{"compound": "lanthanum indium germanide La2In3Ge2", "space_group": "C2/m", "method": "r2SCAN", "formation energy per atom [eV per atom]": -0.65}
{"compound": "AsSAt", "space_group": "P21/c", "method": "r2SCAN+rVV10", "electric field gradient (EFG) V_zz at arsenic nuclei [×10²¹ V/m²]": -14.5, "(V_xx − V_yy)/V_zz at the As site": 0.07, "magnitude of the As quadrupole coupling constant [MHz]": 109, "highest NQR transition frequency for As [MHz]": 54.5, "electric field gradient (EFG) V_zz at sulfur nuclei [×10²¹ V/m²]": -16.5, "(V_xx − V_yy)/V_zz at the S site": 0.67}
{"compound": "francium chromium fluoride FrCrF6", "space_group": "R-3m", "system": "spins alternating (10-10) planes", "method": "PBEsol", "volume [A^3/atom]": 18.0}
{"compound": "palladium silicide Pd8Si", "space_group": "I4/mmm", "system": "(301) facet", "method": "r2SCAN", "E_ads(H) from r2SCAN [eV]": -0.60, "E_ads(O) from r2SCAN [eV]": 0.27, "r2SCAN adsorption energy of H relative to that of O [eV]": -0.87}
{"compound": "SrIn2N2", "space_group": "P63/mmc", "method": "r2SCAN", "conduction-band effective mass [m_0]": 0.12}
{"compound": "Y-Rh-Bi compound YRh2Bi2", "space_group": "Pmmn", "system": "neutral Bi vacancy (10-fold site), 30-atom cell", "method": "HSEsol", "density of states within about 0.4 eV of the Fermi energy [states/eV per atom]": 0.440}
{"compound": "Sr-Au-Al compound SrAu3Al2", "space_group": "P6/mmm", "method": "PBEsol", "formation energy per atom [eV per atom]": -0.59}
{"compound": "rubidium barium manganese fluoride RbBa2Mn2F11", "space_group": "I4/mmm", "method": "r2SCAN+U", "mean Bader effective charge Q_B of Rb [e]": 0.95, "mean Bader effective charge Q_B of Ba [e]": 1.74, "mean Bader effective charge Q_B of Mn [e]": 2.02, "mean Bader effective charge Q_B of F [e]": -0.77}
{"compound": "Co-Au-Ga compound CoAu2Ga2", "space_group": "P3m1", "method": "r2SCAN", "remark": "doubtful", "volume [A^3/atom]": 16.9}
{"compound": "21H-silicon carbide", "system": "+3% biaxial strain in the (0001) plane, other dimensions held", "method": "PBEsol", "ΔE vs. the undeformed cell [meV per atom]": 32.93, "mean in-plane stress σ_∥ (positive = tensile) [GPa]": 15.93}
{"compound": "calcium tin fluoride Ca10Sn6F", "space_group": "I-42m", "method": "r2SCAN", "maximum ρλ over the transport axes [×10⁻¹⁶ Ω m²]": 73.0}
{"compound": "LaSb3Te6", "space_group": "P21/m", "system": "Pm dopant on a La site, in the growth that favours it most", "method": "r2SCAN+rVV10 with HSE06 band edges", "charge-state 0 formation energy (E_F at the VB maximum) [eV]": -0.08}